{"compound": "monoclinic strontium titanium oxide Sr₃Ti₅O₁₂", "space_group": "C2/c, monoclinic", "method": "r²SCAN+U", "cell volume per atom [A^3/atom]": 13}
{"compound": "monoclinic calcium scandium tantalum oxide Ca₂ScTaO₆", "space_group": "P2₁/m, monoclinic", "method": "HSE06", "theoretical direct band gap [eV]": 5.07, "theoretical band gap with SOC [eV]": 4.94, "theoretical SOC-corrected minimum direct gap [eV]": 5.00}
{"compound": "InAl3P2As2", "space_group": "Cm", "method": "HSE06", "cell volume per atom [A^3/atom]": 23}
{"compound": "V2Cr2Mn", "space_group": "Cmcm", "method": "r2SCAN", "shortest V–Cr bond length [Å]": 2.54, "smallest chromium–chromium separation d_min [Å]": 2.55, "shortest V–Mn bond length [Å]": 2.55}
{"compound": "orthorhombic lanthanum silver silicide LaAg₂Si₂", "space_group": "Fmmm, orthorhombic", "method": "PBEsol", "electronic density of states near the Fermi level (within about 0.4 eV) [states/eV per atom]": 0.256}
{"compound": "tetragonal Ru₄ZnAl₅ intermetallic", "space_group": "P4/mmm, tetragonal", "method": "r2SCAN", "Ru 4d projected DOS at the Fermi level (states/eV per Ru atom)": 1.08, "Zn 3d projected DOS at the Fermi level (states/eV per Zn atom)": 0.025, "Al 3p projected DOS at the Fermi level (states/eV per Al atom)": 0.20}
{"compound": "LiY3Te4", "space_group": "I4/mmm", "method": "r²SCAN+rVV10", "minimum plasma frequency over polarization directions [eV]": 2.72, "median-to-maximum ratio of the plasma frequencies along the three principal axes": 1, "solar absorptance of a flat surface [%]": 62, "light transmittance τ_v of a layer of thickness 10 nm under daylight illumination [%]": 80, "LSPR quality factor −ε′/ε″ (λ = 633 nm)": 0.00, "R(633 nm) [%]": 12}
{"compound": "Na4PdPtSe4", "space_group": "Cm", "method": "GAM", "harmonic mean of the directional hole effective masses [m₀]": 1.126}
{"compound": "trigonal ZnCrTeO₆", "space_group": "P3̄1c, trigonal", "method": "r2SCAN", "μ_Cr [Bohr magnetons]": 1.67}
{"compound": "trigonal Pd₂CuNiIn₄Bi₂", "space_group": "P3m1, trigonal", "system": "superlattice with 1/1 periodicity", "method": "PBEsol", "cell volume per atom [A^3/atom]": 21}
{"compound": "Ag3SnAs7", "space_group": "P21/m", "method": "r2SCAN", "main component V_zz of the EFG tensor at Sn [×10²¹ V/m²]": -10.8, "EFG asymmetry parameter η at the Sn site": 0.43}
{"compound": "C19H16N2O", "space_group": "P-1", "method": "r²SCAN+rVV10", "cell volume per atom [A^3/atom]": 9}